Simulation summary

[r2SCAN+U] orthorhombic SrMnO2Cl in Cmcm: net spin moment = 0.00 μ_B/atom
[r2SCAN] orthorhombic Ca3Ag2Sn3 in Cmcm: shear modulus G = 29.0 GPa, Young's modulus E = 73.2 GPa, transverse contraction ratio = 0.26, density ρ = 5.49 g/cm3, bulk modulus of elasticity = 51.1 GPa, universal anisotropy index A^U = 0.10
[r2SCAN+U] triclinic Na4Al3Cr(P2O7)4 in P1: shortest P–O bond length = 1.50 angstrom, shortest Al–O bond length = 1.85 angstrom, shortest Cr–O bond length = 1.93 angstrom, shortest Na–O bond length = 2.30 angstrom
[r2SCAN+U+rVV10] cubic cesium sodium iron chloride: EFG tensor eigenvalue Vzz for Cs = 0.00 ×10²¹ V/m², EFG tensor eigenvalue Vzz for Na = 0.00 ×10²¹ V/m², EFG tensor eigenvalue Vzz for Fe = -0.018 ×10²¹ V/m², electric field gradient asymmetry η at the iron nucleus = 0.00, EFG tensor eigenvalue Vzz for Cl = 11.1 ×10²¹ V/m², electric field gradient asymmetry η at the chlorine nucleus = 0.00
[r2SCAN] Mg4V2O9 in P-3c1: F_vib(50 K) = 75 meV atom⁻¹, F_vib(100 K) = 75 meV atom⁻¹, F_vib(200 K) = 69 meV atom⁻¹, F_vib(298 K) = 56 meV atom⁻¹, F_vib(600 K) = -16 meV atom⁻¹, F_vib(1000 K) = -166 meV atom⁻¹
[r2SCAN+U] rhombohedral MgCoFe4O8 in R3m, at a temperature of 300 K: phononic part of the thermal conductivity = 19 W/m-K, kL (no isotope scattering) = 19 W/m-K, phonon thermal conductivity κph in grains of size 100 nm = 8.4 W/m-K, lattice thermal diffusivity = 6.4 mm²/s, isochoric heat capacity Cv = 2.98 MJ/(m³ K), heat-capacity-weighted phonon–phonon linewidth in per cent of frequency = 1.6
[r2SCAN+SOC] MgFeCo in Imma: net spin magnetization = 1.16 T
[r2SCAN+rVV10] Fm-3m SrS(100) on P42/mnm GeO2(100): W_sep = 0.755 J/m2, shortest distance across the interface = 2.39 angstrom, interfacial dipole = -2.98 eV
[r2SCAN+rVV10] Cs3Ta2Ni3S8 in C2: VB effective density of states at 300 K = 2.9e+20 cm⁻³, energy separation to the next valence band of the same spin = 0.22 eV, absolute energy difference between the majority- and minority-spin VBMs = 0.43 eV
[r2SCAN] rhombohedral Pt3Ge4 in R-3m: compression modulus = 146 GPa
[HSE06] trigonal Y3GeTe2 in P-3m1 (remark: doubtful: it includes the strain energy of another functional's geometry): heat of formation = -1.47 eV atom⁻¹
[HSE06] ZnTa2N4 in Fd-3m, (111) surface, ending in half a plane of Ta over Zn, from the bulk band edges: conduction band minimum below the vacuum level = 2.57 eV
[r2SCAN] La2IrPd3Ge4 in P-4m2: width of the hyperbolic region = 0.00 eV, mean ε2 over 800–2500 nm (interband only, no Drude term) = 34
[PBEsol+U] Ra2ErMoO6 in Fm-3m: average DOS within approximately ±0.2 eV of the Fermi level = 0.371 states/eV per atom, spin polarization near EF = -9.62 %, maximum spin magnetic moment on a single atom = 2.942 μ_B
[PET-OMAD-S (machine-learned potential)] CdHg3Te4 in R3m: atomic volume = 34.5 Å³/atom
[r2SCAN] K2IrCl5·H2O in Pnma: bulk-to-shear modulus ratio = 2.11, longitudinal acoustic velocity = 2.97 km/s, vt = 1.60 km/s, mean sound velocity vm = 1.78 km/s, Debye temperature (ΘD) = 192 K, minimal lattice thermal conductivity (k_min) = 0.45 W/m-K
[r2SCAN+U] NiU3O10 in P-1: average QTAIM charge of Ni = 1.44 e, average QTAIM charge of U = 3.07 e, average QTAIM charge of O = -1.06 e
[r2SCAN+U] monoclinic Ni2PtF8 in C2/m: average volume of nickel atoms by Bader partitioning = 8.9 Å^3, average volume of platinum atoms by Bader partitioning = 12.3 Å^3, average volume of fluorine atoms by Bader partitioning = 12.4 Å^3
[r2SCAN] cubic Zr2MnRh in Fm-3m: saturation magnetic polarisation Js = 0.36 T, P(EF) = -33 %
[r2SCAN] hexagonal Mg4RhPtIn2 in P-6m2: unscreened Drude ħω_p = 5.68 eV, minimum unscreened plasma energy over polarizations = 4.43 eV, lowest bulk plasmon energy = 12.98 eV, plasmonic quality factor −ε1/ε2 at 633 nm = 0.13, total solar absorptance of an opaque surface = 37 %, T_lum (film thickness 10 nm) = 31 %
[DD-RSH-CAM] indium phosphide, Zr_In (remark: further charges may be stable): donor level (+/0) below Ec = 0.00 eV
[r2SCAN] NiZrS2 in Pnma: compression modulus = 105 GPa
[r2SCAN] monoclinic CeY3S6 in P2_1/m: average volume of cerium atoms by Bader partitioning = 20.0 Å^3, average volume of yttrium atoms by Bader partitioning = 14.5 Å^3, average volume of sulfur atoms by Bader partitioning = 29.3 Å^3
[HSE06] tetragonal KGaTe2 in I-42d: atomic volume = 36.9 Å³/atom